[r2SCAN+U] Fe9O10 (P-1): lowest optical phonon frequency at Γ = 119 1/cm